Computed values

[DFT-r2SCAN] lithium titanium oxide LiTiO2 in Cm: unit cell volume = 218.9 Å³, number of atoms in the cell = 24
[DFT-r2SCAN] Ag2TaXeF11 in C2/c: cell volume (Z = 4) = 981.6 Å³
[PET-MAD-S 1.6 (machine-learned potential)] antifluorite K2Te: volume of the unit cell = 541.9 Å³, number of atoms in the cell = 12
[MACE-MPA-0 (machine-learned potential)] HgGeSb2 in R3m: volume of the unit cell (hexagonal axes, Z = 3) = 400.4 Å³
[DFT-r2SCAN] thallium copper oxide Tl2CuO4 in Cmce: unit cell volume (28 atoms) = 356.7 Å³
[optPBE-vdW] manganese indium fluoride MnInF6 in R-3m: conventional cell volume (hexagonal axes, 24 atoms) = 294.2 Å³
[DFT-PBE] Na2Au2TeSe in Amm2: unit cell volume = 314.4 Å³, number of formula units Z = 2
[MS2] Cs2SnP2Se6 in P2_1/c: unit cell volume = 1522 Å³, number of formula units Z = 4
[r2SCAN+rVV10] KCrAs2OSe6 in C2: volume of the unit cell = 584.8 Å³, number of atoms in the cell = 22, volume per atom = 26.58 Å³
[PET-OMat-S (machine-learned potential)] hafnium tin oxide HfSnO4 in I4_1/a: unit cell volume (Z = 4) = 278.2 Å³, volume per atom = 11.59 Å³
[PET-MAD-S 1.6 (machine-learned potential)] tantalum oxide Ta2O5 in Pmmn: volume of the unit cell (Z = 2) = 193.2 Å³, volume per atom = 13.80 Å³
[r2SCAN+rVV10] K4BeAs2 in R-3m: unit cell volume (hexagonal axes, 21 atoms) = 705.8 Å³
[LAK] TmPO4 in I41/amd: volume of the unit cell (24 atoms) = 278.9 Å³
[r2SCAN+rVV10+SOC] In4PAsSb2 in R3m: unit-cell volume (hexagonal axes) = 734.4 Å³, number of formula units Z = 3
[DFT-PBEsol] magnesium zinc tungsten oxide MgZn3W4O16 in P2: unit cell volume = 261.9 Å³, number of atoms in the cell = 24
[DFT-PBE] filled skutterudite CaFe4Sb12: unit cell volume (34 atoms) = 777.6 Å³
[r2SCAN+rVV10] Ag2ZnP2S6 in C2/c: unit cell volume = 1791 Å³, number of atoms in the cell = 88, volume per atom = 20.35 Å³
[r2SCAN+U] orthorhombic Ni4Nb2O9 in Pbcn: cell volume V = 636.0 Å³, number of atoms in the cell = 60
[DFT-r2SCAN] Al3BP3Sb in Amm2: volume of the unit cell (16 atoms) = 321.2 Å³, volume per atom = 20.07 Å³
[DFT-r2SCAN] MgSiO3 in Ibam: volume of the conventional unit cell (Z = 8) = 558.0 Å³, volume per atom = 13.95 Å³
[DFT-PBEsol] sodium bismuth telluride NaBiTe2 in P4/mmm: unit cell volume (4 atoms) = 123.6 Å³, volume per atom = 30.89 Å³
[PET-OMAD-S (machine-learned potential)] ordered Al0.5Ga0.5As in Cm: unit cell volume (24 atoms) = 548.0 Å³, volume per atom = 22.83 Å³
[DFT-r2SCAN] K6Ag6BrF23 in Fmm2: unit cell volume = 2483 Å³, number of formula units Z = 4, volume per atom = 17.24 Å³
[vdW-DF-cx] Ba2ZrGeO6 in Fm-3m: volume of the unit cell (Z = 4) = 533.7 Å³
[DFT-HSE06] sodium palladium fluoride Na2PdF6 in P-3m1: unit cell volume (9 atoms) = 114.6 Å³
[r2SCAN+rVV10] RhTaMoO7 in P21212: volume of the unit cell = 446.8 Å³, number of formula units Z = 4, volume per atom = 11.17 Å³
[SevenNet-0 (machine-learned potential)] La2TlO4F in C2/m: unit cell volume = 241.8 Å³, number of formula units Z = 2
[PET-OMat-S (machine-learned potential)] CrNbCN in R3m: volume of the unit cell (hexagonal axes) = 121.7 Å³, number of formula units Z = 3
[PET-OMat-S (machine-learned potential)] V3Cu2 intermetallic in Fmmm: unit cell volume = 257.9 Å³, number of formula units Z = 4, volume per atom = 12.89 Å³
[DFT-r2SCAN] Ru2AuZn9 intermetallic in P4/mmm: unit-cell volume = 166.9 Å³, number of formula units Z = 1, volume per atom = 13.91 Å³
[LAK] LuNi intermetallic in Pnma: cell volume V (8 atoms) = 155.0 Å³, volume per atom = 19.37 Å³
[DFT-r2SCAN] rubidium magnesium rhodium chloride RbMgRhCl6 in P312: cell volume (9 atoms) = 254.6 Å³, volume per atom = 28.29 Å³